DFT results

Formula & Symmetry & Theory & Result \\
\hline
orthorhombic V$_5$GaC$_2$ & No. 71 & DFT (r2SCAN) & unit cell volume (16 atoms) 181.1 Å³ \\
monoclinic Li$_3$Be$_2$I$_7$ & No. 12 & r2SCAN+rVV10 & unit cell volume 751.7 Å³; number of formula units Z 2; volume per atom 31.32 Å³ \\
C6H3F3 & C2/c & r2SCAN+D3(BJ) & unit cell volume (Z = 4) 499.6 Å³ \\
orthorhombic NbRh & No. 51 & PET-OMAD-S (machine-learned potential) & unit cell volume (Z = 6) 184.1 Å³ \\
tetragonal CdIn$_2$SnP$_4$ & No. 82 & r2SCAN+rVV10 & unit cell volume (16 atoms) 405.4 Å³; volume per atom 25.34 Å³ \\
triclinic Ca$_7$AlMo$_8$O$_{32}$ & No. 1 & r2SCANh & unit cell volume 606.2 Å³; number of formula units Z 1 \\
tetragonal HgAs$_2$ & No. 98 & DFT (r2SCAN) & unit cell volume 311.8 Å³; number of atoms in the cell 12 \\
monoclinic Sc$_2$SnS$_5$ & No. 12 & DFT (r2SCAN) & unit cell volume 367.7 Å³; number of formula units Z 2; volume per atom 22.98 Å³ \\
orthorhombic Ti$_4$Nb$_2$HgSb & No. 47 & DFT (r2SCAN) & unit cell volume (8 atoms) 142.6 Å³ \\
tetragonal Nb$_3$Ru$_4$Ti & No. 139 & DFT (PBEsol) & unit cell volume (Z = 2) 242.5 Å³ \\
orthorhombic Mg$_2$Hg & No. 62 & DFT (PBE) & unit cell volume (Z = 4) 259.4 Å³ \\
monoclinic AcSnN & No. 14 & r2SCAN+rVV10 & unit cell volume 293.5 Å³; number of atoms in the cell 12 \\
monoclinic AlVSeS$_3$ & No. 8 & r2SCAN+rVV10 & unit cell volume (156 atoms) 3100 Å³ \\
tetragonal YPt$_9$Sb$_2$ & No. 123 & DFT (r2SCAN) & unit cell volume 201.7 Å³; number of formula units Z 1 \\
trigonal La$_2$Au$_6$Al & No. 164 & DFT (LDA) & unit cell volume 185.2 Å³; number of formula units Z 1 \\
Cs2PbSnI5Cl & Pmmm & PET-OMat-S (machine-learned potential) & unit cell volume 491.7 Å³; number of formula units Z 1; volume per atom 49.17 Å³ \\
orthorhombic Hf$_2$CTa & No. 44 & MACE-MPA-0 (machine-learned potential) & unit cell volume (8 atoms) 132.3 Å³ \\
rhombohedral Ta$_2$V$_3$Ni & No. 166 & DFT (PBEsol) & unit cell volume (hexagonal axes) 253.5 Å³; number of formula units Z 3 \\
CuAl2-type Zr$_2$Ni & - & DFT (PBE) & unit cell volume 221.5 Å³; number of atoms in the cell 12 \\
rock-salt CrC & - & r2SCAN-L & unit cell volume 70.93 Å³; number of atoms in the cell 8 \\
tetragonal Li$_8$O$_3$ & No. 139 & DFT (r2SCAN) & unit cell volume (22 atoms) 210.3 Å³; volume per atom 9.560 Å³ \\
monoclinic GaInN$_2$ & No. 8 & DFT (PBE) & unit cell volume 221.3 Å³; number of formula units Z 4 \\
PbBiAsO5 & P-1 & DFT (PBEsol) & unit cell volume 255.2 Å³; number of formula units Z 2 \\
tetragonal CaPt$_3$P & No. 107 & BEEF-vdW & unit cell volume 181.5 Å³; number of formula units Z 2; volume per atom 18.15 Å³ \\
tetragonal Mn$_8$Ge & No. 139 & DFT (PBEsol) & unit cell volume (18 atoms) 197.6 Å³ \\
rhombohedral BaSrSbCl & No. 160 & DFT (PBEsol) & unit cell volume (hexagonal axes) 429.2 Å³; number of atoms in the cell 12; volume per atom 35.76 Å³ \\
orthorhombic Cs$_2$PdSb$_2$ & No. 63 & hybrid DFT (HSE06) & unit cell volume 808.3 Å³; number of atoms in the cell 20 \\
hexagonal Hf$_4$AuC$_2$P & No. 187 & DFT (r2SCAN) & unit cell volume (Z = 1) 126.2 Å³ \\
hexagonal In & No. 194 & MACE-MPA-0 (machine-learned potential) & unit cell volume 109.2 Å³; number of atoms in the cell 4 \\
Ti3MoS4Se2Te2 & Cm & r2SCAN+D3(BJ) & unit cell volume (24 atoms) 522.9 Å³; volume per atom 21.79 Å³ \\
Sr2PdZn6 & P-3m1 & DFT (r2SCAN) & unit cell volume (9 atoms) 178.5 Å³; volume per atom 19.83 Å³ \\
wurtzite GaN & P63mc & DFT (PBEsol) & unit cell volume (4 atoms) 47.32 Å³ \\